First-principles data

With r²SCAN+rVV10, we obtain for C12H34Cl6O14Tb2 (#2) a hole effective mass at 30° from [1−11] of 5.4 m_e, a hole effective mass at 14° from [11−1] of 14 m_e and a hole effective mass at 13° from [1−1−1] of 20 m_e.